DFT results

the alpha-yttrium(20-21) surface was studied in r²SCAN, where its surface formation energy equals 1.05 J/m^2.

Within r2SCAN with spin–orbit coupling, V3Cr2Co (P4/mmm) is found to have a spin-only magnetisation of 0.06 T.

Within r²SCAN, Ruddlesden–Popper Na2La2Ti3O10 is found to have an electron occupation of the 2p subshell per oxygen atom of 4.9 and a normalized first moment of the occupied O 2p projected density of states about the VBM of -1.98 eV.

Mn2ScTaO6 (P21/c) was studied in r2SCAN+U, where its net magnetic moment μ equals 0.00 μB per atom.

R-3c Al2O3(0001) on C2/c Y2SiO5(11-1) was studied in r2SCAN+rVV10 with HSE06 band edges, where its valence band offset of the film with respect to the substrate equals -0.08 eV and its conduction band offset of the film with respect to the substrate equals 1.56 eV.

FeInF6 (P-31c) (300 K) was studied in r2SCAN+U, where its 50% thermal conductivity accumulation frequency equals 54 cm⁻¹ and its 90% thermal conductivity accumulation frequency equals 119 cm⁻¹.

Sr6BiAl(BO3)6 (R-3) was studied in r2SCAN shifted to the HSE06 gap with spin–orbit coupling, where its photon energy at which the direct absorption coefficient reaches 1 μm⁻¹ equals 4.58 eV, its calculated energy difference ΔE (absorption onset minus band gap) equals 0.06 eV, its photon energy at which the direct absorption coefficient reaches 10 μm⁻¹ equals 4.58 eV, its 589 nm absorption coefficient due to k-conserving transitions equals 0.00 per μm and its ideal solar conversion efficiency of a 0.5 micron thick PV cell without phonon-assisted absorption equals 0.0 %.

Within HSE06, a C-for-O substitution in a-SnO2 (site-to-site average) (remark: this method missed its lab check; a learned potential made the glass; only 1 of 6 sites gave a value) is found to have an E_vert(+1→+2) referenced to the valence band maximum of 0.84 eV and a vertical defect level below Ec, charge state +1 to +2 of 1.54 eV.

Within r2SCAN+rVV10, CsZr2Cl7 (P21/m) is found to have a cohesive energy (E_coh) of 4.41 eV per atom and a density of 3.41 g/cm³.

Within HSE06, Rb2MoOBr5 (I4mm) (in the unit cell of Cs2MoOBr5) is found to have a highest spin moment of any atom of 0.482 μ_B.

Within HSE06, CdSn2I6 (C2/m) (remark: doubtful: it includes the strain energy of another functional's geometry) is found to have a formation energy per atom of -0.66 eV per atom.

Within r²SCAN, ScFeSb (P63mc) (ferromagnetic (0001) sheets with alternating magnetization) (remark: doubtful: it includes the strain energy of another functional's geometry) is found to have an energy relative to the ferromagnetically initialized state of 268.4 meV per Fe atom.

Bi2Se3O10(100) [C2/c] on AlP(100) [F-43m] was studied in r2SCAN+rVV10, where its shortest film–substrate distance equals 1.61 Å and its interface dipole barrier equals 0.267 eV.

Gd3InN (Pm-3m) was studied in r²SCAN, where its average frequency weighted by the Gd partial VDOS equals 100 cm⁻¹, its average frequency weighted by the In partial VDOS equals 99 cm⁻¹ and its average frequency weighted by the N partial VDOS equals 348 cm⁻¹.

Within r²SCAN, Rh2Sn3S3 (R-3) is found to have an electron density-of-states effective mass of 4.8 mₑ, an effective density of states in the conduction band at 300 K of 2.7e+20 per cm³, an E_CB2 − E_CB1 of 0.00 eV, an effective mass (holes) of 0.25 mₑ, a valence-band density-of-states effective mass of 0.23 mₑ and a hole effective density of states (Nv) at 300 K of 2.9e+18 per cm³.

Within HSE06, trifluorosulfonium tetrafluoroborate (P31c) is found to have a calculated minimum direct band gap of 8.01 eV.

Within r²SCAN, Nb2NiRuSn2 (I-42d) is found to have a bulk modulus of 163 GPa.

Within HSE06 with spin–orbit coupling, valence-band holes in BaSn2O3 (C2/c) is found to have a max. power factor/τ (T = 300 K) of 9.4 ×10¹⁰ W/(m K² s), a max. power factor/τ (T = 600 K) of 21 ×10¹⁰ W/(m K² s) and a max. power factor/τ (T = 900 K) of 34 ×10¹⁰ W/(m K² s).

Y5Au4In (P4/mmm) was studied in r²SCAN, where its CIE L* equals 73, its a* coordinate in CIELAB color space equals 3, its b* (CIELAB color) equals 4 and its C* equals 5.

Within r²SCAN, Rb2KYF6 (P21/c) is found to have an elastic constant C11 of 48.7 GPa, an elastic constant C12 of 30.8 GPa, an elastic constant C13 of 24.0 GPa, an elastic constant C22 of 52.6 GPa, an elastic constant C23 of 20.9 GPa and an elastic constant C33 of 56.9 GPa.

Within r²SCAN, WRu2Pt4 (C2/m) is found to have a formation energy per atom of -0.13 eV per atom.

CaPd2Ag4 (I4/mmm) was studied in r²SCAN, where its atomic volume equals 18.5 Å³/atom.

An In-for-Zn substitution in zincblende zinc sulphide (F-43m) was studied in r2SCAN with HSE06 band edges (remark: further charges may be stable), where its number of unpaired electrons in the +1 charge state equals 0.00 and its number of unpaired electrons in the 0 charge state equals 1.

thallium lead iodide (Cmcm) was studied in AM05, where its harmonic mean of the directional hole effective masses equals 0.632 mₑ.